DFT results

compound & symmetry & functional & total magnetic moment per atom [μ_B/atom] \\
\hline
Mg2SrN2 & P-3m1 & r²SCAN+rVV10 & 0.00 \\
Sn5Sb2Se8 & P-3m1 & r²SCAN+rVV10 & 0.00 \\
Au2BaP4 & Fddd & DFT (PBE) & 0.00 \\
Fe2YB2 & I4/mmm & DFT (PBEsol) & 0.00 \\
Fe3Na4SbO8 & P43212 & r²SCAN+U & 0.00 \\
Yb2AsS & R-3m & r2SCAN meta-GGA & 0.24 \\
SnAs2Te4 & R-3m & r2SCAN meta-GGA & 0.00 \\
B2 MgLa & Pm-3m & r2SCAN meta-GGA & 0.00 \\
HfScN2 & R-3m & DFT (PBEsol) & 0.00 \\
V2NbKO8 & P-3m1 & r²SCAN+rVV10 & 0.00 \\
příbramite (copper antimony diselenide) & - & r²SCAN+rVV10 & 0.00 \\
Al4PtRh2Ru & I4/mmm & r2SCAN meta-GGA & 0.00 \\
lead diiodide (PbI2) & P-62m & r²SCAN+rVV10 & 0.00 \\
SnPt2Lu & P63/mmc & DFT (PBE) & 0.00 \\
BeGeS3 & P21 & r2SCAN meta-GGA & 0.00 \\
Be3SrO4 & P-62c & r²SCAN+rVV10 & 0.00 \\